DFT results

formula, symmetry, system, functional, remark, result
ZrZn, Pm-3m, -, r²SCAN+rVV10, -, Fermi-level density of states 0.154 per eV per atom
10^20.6 cm⁻³ Ta-doped WSe2 from growth at 600 °C and anion share 0.3, -, -, VASP (PBEsol), -, decimal logarithm of the hole number density per cubic centimetre 20.60; thermal ionisation energy of the acceptor 0.0789 eV; supersaturation (μ − μ_sat) -0.140 eV
cubic ordered Cs0.25Na0.75Cl, "Pm-3m, No. 221", -, LDA, -, shear modulus (VRH average) 10.73 GPa; E_VRH 28.00 GPa; highest Gamma-point phonon wavenumber of the calculated cell 247.6 cm-1; Poisson's ratio ν_H in the Hill approximation 0.304; longitudinal sound velocity v_l (polycrystalline) 3.836 km/s; transverse wave speed c_T in a polycrystalline solid 2.034 km/s
BPSe4, I-4, -, r2SCAN, -, calculated energy gap 1.25 eV
B19 WIr, -, -, PET-OMAD-S (machine-learned potential), without LO-TO splitting, highest Γ-point phonon frequency 182 cm-1
tetragonal Pt2AgIn, "I4/mmm, No. 139", -, r2SCAN, -, crystal density 15.25 g/cc; atomisation energy per atom 4.53 eV per atom; Fermi-level density of states 0.265 per eV per atom
tetragonal LiMnBi, "P4/nmm, No. 129", -, r²SCAN+rVV10, -, crystal density 6.88 g/cc; decomposition energy (negative if stable) -36 meV/atom; atomisation energy per atom 2.88 eV per atom
hexagonal VB2, -, at 5 GPa, r2SCAN, -, average DOS within approximately ±0.2 eV of the Fermi level 0.369 states/eV per atom; Fermi velocity averaged over the Fermi surface 5.248 10⁵ m/s